crystal	symmetry	case	theory	result
UO2Br(0 1 0) surface	Cmcm	Br-terminated, with UO beneath	r2SCAN+rVV10	sphere-integrated magnetic moment of the topmost uranium atoms 0.87 μ_B
Gd2Ti2O7(1 0 0) surface	Cmc21	Gd2Ti2O7-terminated, with Gd2Ti2O7 beneath	r2SCAN	sphere-integrated magnetic moment of the topmost gadolinium atoms 6.80 μ_B
C15 TaCo2(1 1 0) surface	Fd-3m	terminated by half a plane of Co, with TaCo beneath	r2SCAN	sphere-integrated magnetic moment of the topmost cobalt atoms 1.89 μ_B
ZnWF6(01-12) surface	R-3	terminated by half a plane of F, with 2 F and ZnW beneath	r2SCAN+U	sphere-integrated magnetic moment of the topmost tungsten atoms 0.85 μ_B
CsNiF3(01-12) surface	R-3m	terminated by half a plane of F, with Cs beneath	r2SCAN+U	sphere-integrated magnetic moment of the topmost nickel atoms 1.67 μ_B
Y2Co3Si5	C2/c	(12-1) surface, ending in Y2Co3Si5 over Y2Co3Si5	r2SCAN	sphere-integrated magnetic moment of the topmost cobalt atoms 1.00 μ_B
AgCrF7(0 0 1) surface	Pnma	terminated by 2 F (out of CrF2), with F, Cr (out of CrF2), F, 2 F, F, Ag, Ag, F, 2 F, F, CrF2, F, F and CrF2 beneath	r2SCAN	sphere-integrated magnetic moment of the topmost chromium atoms 0.79 μ_B; sphere-integrated magnetic moment of the topmost silver atoms 0.41 μ_B